We ran r2SCAN+rVV10 on ScUS4 (C2/m) and found that its splitting between the top valence band and the next same-spin band is 0.01 eV.